Within DFT (r2SCAN), Na2Sb2(C2O4)F6 (C2/c) is found to have a shortest C–O distance of 1.25 angstrom, a shortest Sb–F distance of 1.95 angstrom and a shortest Na–F distance of 2.22 angstrom.
Within r2SCAN+rVV10, Cs3P2 (C2/c) is found to have a nearest-neighbour P–P distance of 2.15 angstrom and a shortest Cs–P distance of 3.51 angstrom.
Within DFT (r2SCAN), LaMgIn2 (Cmcm) is found to have a nearest-neighbour In–In distance of 2.92 angstrom, a shortest Mg–In distance of 3.02 angstrom and a shortest La–In distance of 3.34 angstrom.
RaPtTeO6 (P312) was studied in DFT (r2SCAN), where its shortest Te–O distance equals 1.95 angstrom, its shortest Pt–O distance equals 2.02 angstrom and its shortest Ra–O distance equals 2.75 angstrom.
Li2CeS3 (C2/c) was studied in DFT (r2SCAN), where its shortest Ce–S distance equals 2.69 angstrom and its shortest Li–S distance equals 2.69 angstrom.
Within DFT (r2SCAN), MoFeAl (I4mm) is found to have a shortest Fe–Al distance of 2.52 angstrom and a shortest Mo–Fe distance of 2.55 angstrom.
Within r2SCAN+rVV10, SrAu2Bi4 (Cmmm) is found to have a nearest-neighbour Au–Au distance of 2.66 angstrom, a shortest Au–Bi distance of 2.93 angstrom and a shortest Sr–Au distance of 3.53 angstrom.
C16H12O5 (P-1) was studied in r2SCAN+rVV10, where its shortest H–O distance equals 0.99 angstrom, its shortest C–H distance equals 1.08 angstrom, its shortest C–O distance equals 1.23 angstrom and its nearest-neighbour C–C distance equals 1.38 angstrom.
Within DFT (r2SCAN), AgS2O7 (P-1) is found to have a shortest S–O distance of 1.42 angstrom and a shortest Ag–O distance of 2.15 angstrom.
Sr4Y2Fe6O15 (Fmm2) was studied in r2SCAN+U, where its shortest Fe–O distance equals 1.84 angstrom, its shortest Y–O distance equals 2.30 angstrom and its shortest Sr–O distance equals 2.54 angstrom.
AcCoSeO6 (P312) was studied in r2SCAN+U, where its shortest Se–O distance equals 1.81 angstrom, its shortest Co–O distance equals 1.90 angstrom and its shortest Ac–O distance equals 2.51 angstrom.
CsLi6TaO6 (R-3m) was studied in DFT (r2SCAN), where its shortest Li–O distance equals 1.96 angstrom, its shortest Ta–O distance equals 2.02 angstrom and its shortest Cs–Li distance equals 3.00 angstrom.